First-principles data

crystal & symmetry & system & method & remark & result \\
\hline
MgY$_{2}$SnO$_{6}$ & R$\bar{3}$, #148 & - & DD-RSH-CAM & - & calculated band gap E$_{g}$ 7.17 eV \\
VS$_{2}$ & R3m, #160 & - & r2SCAN+D3(BJ) & - & DOS near E$_{F}$ (about ±0.4 eV) 0.287 states/eV per atom; degree of spin polarisation around E$_{F}$ -59.22 %; arithmetic mean of the Voigt and Reuss shear moduli 32.39 GPa; E$_{VRH}$ 79.85 GPa; largest atomic spin magnetic moment 0.956 μB; Poisson's ratio ν$_{H}$ in the Hill approximation 0.233 \\
AlSi2C2N & Cmc21 & (010) surface & r²SCAN & - & surface formation energy 2.33 J/m^2 \\
CuInGeSe4 & I-4 & Sn on In's site & HSE06 & - & trap level E$_{t}$ − E$_{v}$ (0/+1) 1.39 eV; donor ionization energy (0/+1) 0.35 eV; acceptor ionization energy (-1/0) 1.51 eV; trap depth E$_{c}$ − E$_{t}$ (-1/0) 0.23 eV \\
VMnFeAl & F-43m & - & vdW-DF2 & doubtful & DOS near E$_{F}$ (about ±0.2 eV) 0.705 states/eV per atom; avg. Fermi velocity v$_{F}$ 2.085 10⁵ m/s; degree of spin polarisation around E$_{F}$ -90.99 %; largest atomic spin magnetic moment 0.901 μB \\
Hf4CuZn3 & P4/mmm & - & r²SCAN & - & density of states at the Fermi level with spin-orbit coupling 0.63 per eV per atom; SOC-corrected cohesive energy 4.24 eV per atom \\
NiMn$_{2}$Ti$_{3}$(PO$_{4}$)$_{6}$ & R3, #146 & - & r2SCAN+U & - & DOS effective mass m$_{d}$* of the conduction band 14 m0; effective density of states at the conduction band edge at 300 K 1.2e+21 cm⁻³; energy separation to the next conduction band of the same spin 0.10 eV; energy separation to the opposite-spin conduction band minimum 0.00 eV; hole effective mass 11 m0; density of states effective mass of holes 8.4 m0 \\
K2TlCuCl4 & Cmcm & - & r2SCAN+rVV10 & - & E$_{form}$ -1.56 eV per atom \\